r2SCAN predicts that Ca2Mg12In7 (P-3) has a density of states at the Fermi level of 0.34 per eV per atom.
r2SCAN predicts that orthorhombic Cu$_4$Au$_2$Al (Cmmm) has a density of states at the Fermi level of 0.34 per eV per atom.
r2SCAN predicts that tetragonal MnCo$_2$NiN (P4/mmm) has a density of states at the Fermi level of 0.57 per eV per atom.
r2SCAN gives monoclinic Ca$_2$ZrTiAs$_4$ (P2/m) a density of states at the Fermi level of 0.17 per eV per atom.
r2SCAN gives orthorhombic NiAu$_2$Te$_2$ (Ibam) a density of states at the Fermi level of 0.61 per eV per atom.
r2SCAN gives tetragonal Rh$_2$Ir$_3$ (I4/mmm) a density of states at the Fermi level of 1.09 per eV per atom.
r2SCAN gives tetragonal Ca$_2$Pd$_4$AgSb$_3$ (P$\bar{4}$m2) a density of states at the Fermi level of 0.45 per eV per atom.
r2SCAN gives V10Mn (C2/m) a density of states at the Fermi level of 1.27 per eV per atom.
r²SCAN+rVV10 gives Mn2VSe6 (C2/m) a density of states at the Fermi level of 0.34 per eV per atom.
r2SCAN gives Sc5Mg4Au (P4/mmm) a density of states at the Fermi level of 0.76 per eV per atom.
r2SCAN gives orthorhombic La$_3$Rh$_2$Ga$_9$ (Immm) a density of states at the Fermi level of 0.35 per eV per atom.
r2SCAN predicts that hexagonal ScZrP (P$\bar{6}$2m) has a density of states at the Fermi level of 0.55 per eV per atom.